Computed values

## inverse spinel NiAl₂O₄ in Imma, neutral oxygen vacancy (V(O))
r2SCAN+U results
ΔM_tot per vacancy: 0.00 μ_B

## Ba₂CuRuO₆ in P4/mmm, neutral oxygen vacancy (V(O))
DFT-r2SCAN results
ΔM_tot per vacancy: 1.33 μ_B